- iron monoaluminide (Pm-3m): PBEsol+DMFT largest long-lived d-shell local moment in the paramagnetic state 0.566 μB, largest unscreened (instantaneous) d-shell local moment 1.727 μB
- NbLi<sub>2</sub>I<sub>6</sub> (R-3): r²SCAN+rVV10 E_above_hull 11 meV atom⁻¹, atomization energy per atom 3.00 eV/atom, D<sub>calc</sub> 4.86 g cm⁻³, E<sub>form</sub> (SOC) -0.902 eV/atom